Calculated properties

## cubic Laves phase lanthanum dialuminide (LaAl2) (Fd-3m)
DFT (r2SCAN) results
isochoric heat capacity (50 K): 18.9 J/(mol K)
isochoric heat capacity (100 K): 45.0 J/(mol K)
isochoric heat capacity (200 K): 64.5 J/(mol K)
isochoric heat capacity (298 K): 69.9 J/(mol K)
isochoric heat capacity (600 K): 73.5 J/(mol K)
isochoric heat capacity (1000 K): 74.4 J/(mol K)
measured: heat capacity 73.71 J/(mol K) (298 K)

## ZrRhP (Pnma)
DFT (r2SCAN) results
isochoric heat capacity (50 K): 12.9 J/(mol K)
isochoric heat capacity (100 K): 37.5 J/(mol K)
isochoric heat capacity (200 K): 60.3 J/(mol K)
isochoric heat capacity (298 K): 67.5 J/(mol K)
isochoric heat capacity (600 K): 72.9 J/(mol K)
isochoric heat capacity (1000 K): 74.1 J/(mol K)

## Y2ZnTiO6 (R3)
DFT (r2SCAN) results
isochoric heat capacity (50 K): 28 J/(mol K)
isochoric heat capacity (100 K): 79 J/(mol K)
isochoric heat capacity (200 K): 157 J/(mol K)
isochoric heat capacity (298 K): 196 J/(mol K)
isochoric heat capacity (600 K): 234 J/(mol K)
isochoric heat capacity (1000 K): 243 J/(mol K)

## P2Te2O9 (Cc)
DFT (r2SCAN) results
isochoric heat capacity (50 K): 39 J/(mol K)
isochoric heat capacity (100 K): 96 J/(mol K)
isochoric heat capacity (200 K): 172 J/(mol K)
isochoric heat capacity (298 K): 218 J/(mol K)
isochoric heat capacity (600 K): 285 J/(mol K)
isochoric heat capacity (1000 K): 308 J/(mol K)